{"formula": "Fd-3m LaPt2(110) on F-43m BP(110)", "xc": "r2SCAN+rVV10", "remark": "this method failed a lab check: work of separation", "work of separation [J m⁻²]": 2.48}
{"formula": "CsZnScS₃", "sg": "#63", "case": "(010) slab", "xc": "r2SCAN+rVV10", "γ_surf [J m⁻²]": 0.39}
{"formula": "BaCa₅Te₆", "sg": "#12", "case": "native calcium interstitial", "xc": "r2SCAN+rVV10 with HSE06 band edges", "remark": "further charges may be stable", "(2+/1+) defect level above the top of the valence band [eV]": 2.12, "(2+/1+) defect level below the bottom of the conduction band [eV]": 0.14, "(1+/0) defect level below the bottom of the conduction band [eV]": 0.04}
{"formula": "MgCN₂", "sg": "#166", "case": "element: N", "xc": "BSE on r2SCAN", "E_CBM − E_peak for the first N K-edge XANES peak (BSE) [eV]": 2.9, "N K-edge linear dichroism [Mb]": 6.68}
{"formula": "PrNiRhAs₂", "sg": "#129", "xc": "r²SCAN", "remark": "4f moments left out; the magnetic order is undecided", "largest atom-resolved magnetic moment [μB]": 0.17, "saturation magnetization [T]": 0.00, "spin polarization ratio at the Fermi energy (absolute value) [%]": 0.00, "energy advantage of parallel spin alignment over the best alternative arrangement [meV per magnetic atom]": -3}
{"formula": "Ba₄Sb₂O", "sg": "#107", "xc": "r²SCAN", "powder d_eff [pm/V]": 19.7, "maximum SHG coefficient d for parallel pump and harmonic polarizations [pm/V]": 39.9, "Miller's rule coefficient Δ [pm/V]": 0.059}
{"formula": "Ca₂VPt₄Ge₃", "sg": "#115", "xc": "r²SCAN", "theoretical VBM–CBM gap [eV]": 0.00}
{"formula": "Ag4Zn", "sg": "C2/m", "case": "(110) surface, 10.2 Å film", "xc": "BLYP", "work function Φ [eV]": 3.93}
{"formula": "CsMgAlF₆", "sg": "#74", "xc": "r²SCAN", "CBM effective mass [m₀]": 0.49}
{"formula": "CaFeO2", "sg": "P-421m", "case": "at 300 K", "xc": "r2SCAN+U", "median mean free path of heat-carrying phonons [nm]": 26, "median heat-carrier speed [km/s]": 3.4, "τ_median of heat-conducting phonons [ps]": 6.9}
{"formula": "Sn2Ge3SiN8", "sg": "R3m", "xc": "r²SCAN", "remark": "doubtful", "harmonic mean of the directional hole effective masses [m₀]": 1.461}
{"formula": "Sr₂GaSn", "sg": "#38", "xc": "r²SCAN", "R at λ = 450 nm [%]": 46, "R at λ = 550 nm [%]": 45, "R at λ = 633 nm [%]": 45, "R at λ = 650 nm [%]": 46}